DFT results

## BiK2S2SbSe2 [No. 8]
HSE06 results
remark: doubtful: it includes the strain energy of another functional's geometry
alloy formation enthalpy from the Cm parent compounds KBiSSe and KSbSSe: 2.957 meV/atom